Crystal  Symmetry  Method  avg. Bader vol. (Ni) [Å3]  avg. Bader vol. (Pd) [Å3]  avg. Bader vol. (Pt) [Å3]
Ni₃Pd₂Pt  P-1, triclinic  DFT (r2SCAN)  10.7  14.8  16.7